Calculated properties

compound; symmetry; case; method; remark; total magnetic moment per atom [μB per atom]; observed
VNi3Pt4 intermetallic; I4/mmm; -; DFT (r2SCAN); -; 0.3; -
CoRh4Ir5; P4/mmm; -; DFT (r2SCAN); -; 0.0; -
TiOsFeAl intermetallic; F-43m; -; DFT-PBEsol; -; 0.2; -
UPt; Cmcm; +3.6% biaxial strain in the (001) plane, other dimensions held; WC; doubtful: a label or description may not fit the structure that was computed; 0.6; unstrained UPt (CrB type, Cmcm): saturation moment per atom = 0.1 μB (approximate, magnetization)